FeInRh2 (Pm-3m, #221); r²SCAN (remark: another spin order may be lower); total spin moment: 4.50 μB per formula unit
MoSe4Tl2 (C2, #5); r2SCAN+rVV10; total spin moment per formula unit: 0.00 μB
Be4SeTe3 (I-42m, #121); r2SCAN+rVV10; magnetic moment: 0.00 μB per formula unit
AlPd4Si (Pnma, #62); r²SCAN; total spin moment: 0.00 μB/formula unit
Cs5Pr3Te7 (P2/m, #10); PBE (remark: 4f moments left out); magnetic moment: 0.00 μB/formula unit
Cr3KO5 (C2/m, #12); r2SCAN+U; total magnetic moment: 3.00 μB per formula unit
SbTe (Fm-3m, #225); r2SCAN+rVV10; total spin moment per formula unit: 0.00 μB
Ni3CoMnGeO8 (R3m); r2SCAN+U; magnetic moment: 0.00 μB/formula unit
F5MgSb (P21/c, #14); HSE06; net moment: 0.00 μB/formula unit
Fe3MnPdPt5 (Pmm2, #25); LDA (remark: not the ground state); magnetic moment per formula unit: 13.47 μB
CoFeGd2I (P63/mmc, #194); r²SCAN; net magnetic moment: 11.97 μB/formula unit
PtBr2 (P21/c); r2SCAN+rVV10; total magnetic moment per formula unit: 0.00 μB